Computed values

compound	symmetry	functional	atomic volume [Å³/atom]
TaNbPt8	P4/m	MS0	15.1